DFT results

HSE06 predicts that Cd2 Hg3 S3 Se2 in Imm2, orthorhombic has a computed direct band gap of 0.728 eV and a hole conductivity effective mass (directional harmonic mean) of 0.183 m₀.

PBEsol gives H6 Ir1 Na1 Pb1 in P3m1, trigonal a computed direct band gap of 2.254 eV.

r²SCAN gives Al1 Cd1 N1 O1 in Pmc2_1, orthorhombic a computed direct band gap of 1.927 eV.

WC gives Sr2AuO2Br in R-3m (on the lattice of Sr2AuO2Cl) a computed direct band gap of 2.538 eV.

LDA gives Sr3Bi2Se6 in R-3m (-0.5% uniaxial strain along [1-100]) a computed direct band gap of 0.591 eV.

HSE12s predicts that Ag2 Ge1 Hg1 S2 Se2 in Fmm2, orthorhombic has a computed direct band gap of 0.953 eV.

HSE06 predicts that Al1 Ga1 In2 Se6 in P1, triclinic (at 4 GPa) has a computed direct band gap of 1.995 eV.

PBE0 gives Mg1 O1 (uniaxial strain ε = -0.8% along [110]) a computed direct band gap of 7.275 eV. Experiment gives unstrained Mg1 O1 (Fm-3m) a band gap of 7.7 eV (approximate).